Computed values

According to SevenNet-l3i5 (machine-learned potential), LiAgCdSiSe3Te (#1) has a unit-cell volume (8 atoms) of 216.4 Å³.
According to r²SCAN, Al4B3Sb3As4 (#160) has a unit-cell volume (hexagonal axes, Z = 3) of 893.1 Å³.